{"compound": "V₆SnO₁₂", "space_group": "No. 148", "method": "r²SCAN", "remark": "the magnetic order is undecided", "magnetic moment [μB/formula unit]": 10.00}
{"compound": "AgRb", "space_group": "No. 221", "method": "r2SCAN+rVV10", "M_tot per f.u. [Bohr magnetons]": 0.00}
{"compound": "Al₅Mn₂Ta", "space_group": "No. 139", "method": "r²SCAN", "total spin moment [μB per formula unit]": 5.0}
{"compound": "Ga₂Co₄FeV", "space_group": "No. 123", "method": "r²SCAN", "magnetic moment [μB per formula unit]": 0.00}
{"compound": "G-phase Co₁₆Hf₆Ge₇", "method": "r²SCAN", "total magnetic moment [μB/formula unit]": 0.00}
{"compound": "Ti5Co2ZnC5", "space_group": "P4/mmm", "method": "r²SCAN", "magnetic moment per formula unit [μB]": 0.00}
{"compound": "tin telluride (SnTe)", "space_group": "No. 160", "method": "r2SCAN+rVV10", "total magnetic moment [μB per formula unit]": 0.00}
{"compound": "wurtzite-stannite MnCu₂GeS₄", "method": "r2SCAN+rVV10", "total spin moment [μB per formula unit]": 0.00}
{"compound": "Sc2OsC2", "space_group": "Pnma", "method": "r2SCAN+rVV10", "total spin moment [μB per formula unit]": 0.00}
{"compound": "BePb₂O₃", "space_group": "No. 150", "method": "PBE", "magnetic moment [μB/formula unit]": 0.00}
{"compound": "NiCo₅Ti₄", "space_group": "No. 123", "method": "PBEsol", "magnetic moment per formula unit [μB]": 0.82}
{"compound": "PdCo₇Si₁₆", "space_group": "No. 225", "method": "r²SCAN", "net magnetic moment [μB per formula unit]": 0.00}
{"compound": "AlMnSbS", "space_group": "No. 160", "method": "r2SCAN+SOC", "remark": "not the ground state", "magnetic moment [μB per formula unit]": 5.00}
{"compound": "CrAlGeSe₅", "space_group": "No. 14", "method": "r2SCAN+rVV10", "magnetic moment per formula unit [μB]": 0.00}
{"compound": "digallium pentatelluride (Ga₂Te₅)", "space_group": "No. 87", "method": "r2SCAN+D4", "magnetic moment per formula unit [μB]": 0.00}
{"compound": "IrCuSrO₅", "space_group": "No. 15", "method": "r2SCAN+U", "total magnetic moment [μB per formula unit]": 0.00}